Q: What does PBEsol give for Na2AgTlBr5Cl in P1 (remark: doubtful: the gap is so narrow that the bands may be inverted)?
A: The hole effective mass mh* harmonically averaged over directions is 1.097 m_0.

Q: What does r2SCAN give for tetragonal LiCu2VSe4 in P-42m (remark: doubtful)?
A: The hole effective mass mh* harmonically averaged over directions is 0.716 m_0.

Task: estimate the LDA result for B-Ta2O5.
Answer: hole effective mass mh* harmonically averaged over directions 3.772 m_0

Q: What does TASK give for orthorhombic MgZnTh2N4 in Pmm2?
A: The hole effective mass mh* harmonically averaged over directions is 1.368 m_0.

Q: What does r2SCAN give for monoclinic CaNaAuGeS4 in C2 (-4.5% biaxial strain in the (010) plane)?
A: The hole effective mass mh* harmonically averaged over directions is 0.808 m_0 and the half-trace of the in-plane stress tensor (compression negative) is -3.930 GPa.

Q: What does r²SCAN+D3(BJ) give for monoclinic C28H14O6 in P2_1/c (at 4 GPa)?
A: The hole effective mass mh* harmonically averaged over directions is 1.797 m_0.

Task: estimate the rMS-RPBEl result for Cd4SnSiO8 in F-43m (remark: doubtful).
Answer: hole effective mass mh* harmonically averaged over directions 1.396 m_0

Task: estimate the r2SCAN result for triclinic CaNbVO6 in P-1 (P-1 order with 67% unlike pairs) (remark: doubtful).
Answer: hole effective mass mh* harmonically averaged over directions 2.918 m_0